Calculated properties

When Si2SeS3 [Cm] is calculated with r2SCAN+rVV10, the volume of the conventional unit cell is 304.3 Å³, the number of formula units Z is 2 and the volume per atom is 25.36 Å³.
We ran GGA-PBEsol on ZnCdTe2 [P-4m2] and found that its unit cell volume (4 atoms) is 124.1 Å³.
We ran r2SCAN+D3 on kagome Fe3Sn2 [R-3m] and found that its unit-cell volume (hexagonal axes) is 481.8 Å³ and its number of formula units Z is 6.
When In2ClI [Amm2] is calculated with DFT-LDA, the unit-cell volume (8 atoms) is 242.0 Å³.